Simulation summary

B2SeS (space group No. 160), H_i center by the study of a defect in HSE06 (with r²SCAN+rVV10's lattice and size correction) => defect's donor level by HSE06, below the conduction-band bottom 1.58 eV, defect's acceptor level by HSE06, above the valence-band top 1.16 eV, defect's deepest level by HSE06, from the nearer band edge 1.16 eV, formation energy of interstitial H⁺ at the valence-band top, from H2 gas, by HSE06 1.43 eV
HgBe7Te8 (space group No. 5), H_i center by the study of a defect in HSE06 (with r²SCAN's lattice and size correction) => defect's donor level by HSE06, below the conduction-band bottom 1.72 eV, defect's acceptor level by HSE06, above the valence-band top 0.80 eV, defect's deepest level by HSE06, from the nearer band edge 0.80 eV, formation energy of interstitial H⁺ at the valence-band top, from H2 gas, by HSE06 1.31 eV
rock-salt strontium monoxide, Lu_Sr center by a hydrogen-like model (on r²SCAN's band mass) (remark: a hydrogen-like estimate) => defect's donor level by HSE06, below the conduction-band bottom 0.02 eV, defect's deepest level by HSE06, from the nearer band edge 0.02 eV
LiGaO2 (lithium metagallate) (space group No. 227), H_i center by the study of a defect in HSE06 (with r²SCAN's lattice and size correction) => defect's donor level by HSE06, below the conduction-band bottom 0.62 eV, defect's acceptor level by HSE06, above the valence-band top 5.25 eV, defect's deepest level by HSE06, from the nearer band edge 0.62 eV, formation energy of interstitial H⁺ at the valence-band top, from H2 gas, by HSE06 -2.06 eV